{"compound": "V4WMn3", "space_group": "P4/mmm", "method": "r²SCAN", "ρλ figure of merit along the worst transport axis [×10⁻¹⁶ Ω m²]": 263}